{"formula": "CdHgRu₄P₂", "sg": "C2/m", "case": "(2+2) SL", "xc": "PET-OMat-S (machine-learned potential)", "formation energy per atom [eV per atom]": -0.2}
{"formula": "monoclinic ZrO2", "sg": "P21/c", "case": "Ta on Zr's site next to a vacancy of O", "xc": "HSE06", "remark": "shallow levels aren't counted", "highest stable charge state q_max [e]": 3, "most negative thermodynamically stable charge state [e]": -3}
{"formula": "Cu₆SnWSe₈", "sg": "F4̄3m", "case": "tungsten-on-tin antisite defect (WSn)", "xc": "HSE06", "remark": "further charges may be stable", "E(2+/1+) - E_VBM [eV]": 0.26, "E_CBM - E(2+/1+) [eV]": 0.79, "E(1+/0) - E_VBM [eV]": 0.62, "E_CBM - E(1+/0) [eV]": 0.44}
{"formula": "La₂Ir₃AgSn₄", "sg": "P4̄m2", "xc": "r2SCAN", "reflectance at a wavelength of 450 nm [%]": 41, "reflectance at a wavelength of 550 nm [%]": 44, "reflectance at a wavelength of 633 nm [%]": 48, "reflectance at a wavelength of 650 nm [%]": 49}
{"formula": "Cs₂RbCoH₆", "sg": "Fm3̄m", "xc": "r2SCAN shifted to the HSE06 gap", "threshold energy for direct absorption of 10 per micrometer [eV]": 5.96, "linear absorption coefficient (direct transitions, 589 nm) [per μm]": 0.00, "ideal solar cell efficiency for a 0.5 μm thick absorber with direct absorption only [%]": 0.0}
{"formula": "Zr₂PdAu₃Al₂", "sg": "P3m1", "xc": "r2SCAN", "computed fundamental gap including spin–orbit effects [eV]": 0.00}
{"formula": "silver aluminum sulfide", "sg": "Pna2₁", "case": "(010) slab, t_film = 11.8 Å", "xc": "LDA", "surface electron affinity χ [eV]": 4.3}
{"formula": "Na₂LiPuBr₆", "sg": "R3", "xc": "r2SCAN+U", "energy above the hull (EAH) [meV atom⁻¹]": 18, "theoretical density [g/cm³]": 4.28}
{"formula": "YMg2GeN", "sg": "P4/mmm", "xc": "r2SCAN", "principal component of the electric field gradient at the yttrium site [×10²¹ V/m²]": -14.7, "EFG asymmetry parameter η at the Y site": 0.00, "principal component of the electric field gradient at the magnesium site [×10²¹ V/m²]": -3.94, "EFG asymmetry parameter η at the Mg site": 0.24, "Mg NQCC (absolute value) [MHz]": 19.0, "highest ν_NQR(Mg) [MHz]": 5.62}
{"formula": "YPTe", "sg": "P2₁/m", "xc": "HSE06", "computed E_gap [eV]": 0.0}
{"formula": "C14H28N2O12Zn", "sg": "P-1", "xc": "r2SCAN+rVV10 shifted to the HSE06 gap", "589 nm refractive index along an indicatrix axis inclined at 16° to a": 1.50, "index of refraction at 37° to the b-axis for a wavelength of 589 nm": 1.70, "index of refraction at 589 nm for light polarized 45° from the c-axis": 1.82}
{"formula": "Ce₂AcCuN₄", "sg": "Cmcm", "xc": "r2SCAN", "principal component of the electric field gradient at the cerium site [×10²¹ V/m²]": 11.2, "EFG asymmetry parameter η at the Ce site": 0.46, "principal component of the electric field gradient at the copper site [×10²¹ V/m²]": -2.81, "EFG asymmetry parameter η at the Cu site": 0.81, "Cu NQCC (absolute value) [MHz]": 14.9, "highest ν_NQR(Cu) [MHz]": 8.25}